Simulation summary

crystal & space group & theory & result \\
\hline
SrBaHf2O6 & No. 123 & r2SCAN & cell volume V 142.7 Å³; number of atoms in the cell 10 \\
rock-salt CaSe & - & r2SCAN+rVV10 & cell volume V 206.2 Å³; number of atoms in the cell 8 \\
PbCdTe2 & No. 156 & LDA & cell volume V 150.6 Å³; number of atoms in the cell 4; volume per atom 37.65 Å³ \\
Ac3Ag3Bi4 & No. 220 & r2SCAN & cell volume V (Z = 4) 1208 Å³ \\
Ru3ZnAl4 & No. 123 & r2SCAN & cell volume V (8 atoms) 108.1 Å³ \\
PtCuGe2 & Pnnm & PET-OMat-S (machine-learned potential) & cell volume V 134.1 Å³; number of atoms in the cell 8; volume per atom 16.76 Å³ \\
La4AgGa3 & No. 123 & r2SCAN & cell volume V 217.5 Å³; number of formula units Z 1 \\
PbAuI3 & C2/m & r2SCAN & cell volume V 816.8 Å³; number of atoms in the cell 20 \\